Calculated properties

With r2SCAN, we obtain for Ti2Ni2Ir2GaAl (P-4m2) a formation energy of -0.78 eV/atom.

With SevenNet-0 (machine-learned potential), we obtain for La5As4Bi (I4/mmm) a volume of 31.1 Å³/atom.

Calculations on Sc6GeTe3Se2 (C2/m) with r2SCAN yield a states at the Fermi level of 0.50 per eV per atom.

With r2SCAN, we obtain for Cd2(SO4)(OH)2 (P2_1/c) an electron mass (at 15° from the normal to the ab plane) of 0.42 m_e, an electron mass (at 15° from a) of 0.44 m_e and an electron mass (along b) of 0.45 m_e.

Calculations on MnGeTeO6 (P-31c) with HSE06 yield a theoretical band gap of 3.35 eV.

Calculations on NpRh2Ge2 (I4/mmm) (+0.5% isotropic strain within the (110) plane) with AM05 yield a net magnetic moment of 0.82 μB/atom.

Calculations on beta-uranium disilicide with r2SCAN yield an elastic constant (C11) of 192 GPa, an elastic constant (C12) of 107 GPa, an elastic constant (C13) of 50.3 GPa, an elastic constant (C33) of 155 GPa and an elastic constant (C44) of 89.7 GPa.

Calculations on electron carriers in 3R-copper indium oxide with r2SCAN + spin-orbit coupling (remark: The undoped crystal's own electrons and holes change the coefficient by 10 μV/K or more up to 10¹⁸ per cm³ at 600 K and up to 10¹⁹ at 900 K, and the second set's often at heavier doping and lower temperature too. Those values hang on the gap, and on giving electrons and holes the same relaxation time. r2SCAN usually makes a gap too narrow. HSE06 gives these bands a gap of 1.68 eV) yield a Seebeck coefficient at 300 K (doping 1e+18 per cm³) of -407 μV/K, a Seebeck coefficient at 300 K (doping 1e+19 per cm³) of -216 μV/K and a Seebeck coefficient at 300 K (doping 1e+20 per cm³) of -70 μV/K.

With r2SCAN, we obtain for a (100)-oriented rock-salt yttrium arsenide surface (Fm-3m) a surface energy of 0.74 J/m2.

Calculations on V2MoO8 (Cmm2) with r2SCAN+rVV10 yield a mean electron effective mass of 1.30 m_e.

With r2SCAN, we obtain for Fe3CoRh12 (P4/mmm) a nearest neighbours (Co–Rh) of 2.65 Å, a nearest neighbours (Rh–Rh) of 2.65 Å and a nearest neighbours (Fe–Rh) of 2.67 Å.

Calculations on CsSc3RuRhSn (I4/mmm) with r2SCAN yield a formation energy of -0.64 eV/atom.

With mBEEF, we obtain for Zr2CdC (P6_3/mmc) a density of states within about 0.2 eV of the Fermi level of 0.628 states/eV per atom.

Calculations on CeOsP2 (R-3m) with r2SCAN yield a mean electron effective mass of 2.60 m_e.

With r2SCAN with HSE06's shift, we obtain for a-Ge44Te12Se44 (remark: a learned potential made the glass; this method failed a lab check: Tauc gap, between like materials) a theoretical Tauc gap of 0.843 eV.

With r2SCAN, we obtain for YbReSi2O7 (C2) a net magnetic moment of 0.00 μB/atom.

Calculations on a (010)-oriented ErCd3 surface (Cmcm) (terminated by 2 Cd over Er) with r2SCAN yield a work function of 3.98 eV.

Calculations on YNiAs2 (P4/nmm) with r2SCAN yield a band centre from the Fermi level (filled shells, As 4p) of -3.70 eV.

With r2SCAN, we obtain for Dy5Au2Bi (I4/mcm) an electrons outside the atoms per formula unit of 0.11.

With MACE-MPA-0 (machine-learned potential), we obtain for MoCo2Pt (I-4m2) a shear modulus (Hill average) of 116.2 GPa, a Young's modulus (Hill average) of 303.1 GPa, an elastic constant C11 of 358.9 GPa, an elastic constant C12 of 204.0 GPa, an elastic constant C13 of 194.8 GPa and an elastic constant C33 of 415.3 GPa.

Calculations on F incorporated on the S sublattice in HP2-silicon disulfide (P2_1/c) (4e position (0.41, 0.14, 0.58), grown under conditions most conducive to this defect) with r2SCAN with HSE06 band edges yield a formation energy with Fermi level at valence band top (charge +1) of -0.25 eV, a formation energy with Fermi level at valence band top (charge 0) of 1.63 eV and a formation energy with Fermi level at valence band top (charge -1) of 4.39 eV.

With r2SCAN+rVV10 with HSE06 band edges, we obtain for the MgSiN2(100) (Pna2_1)/Ge(100) (Fd-3m) heterojunction a valence offset (film less substrate) of -2.10 eV and a conduction offset (film less substrate) of 2.82 eV.

With r2SCAN+rVV10, we obtain for ZrTaV2Se6 (P21/m) a volume of 20.7 Å³/atom.

Calculations on Pd4AgAu5 (P4/mmm) with r2SCAN yield a states at the Fermi level of 0.32 per eV per atom.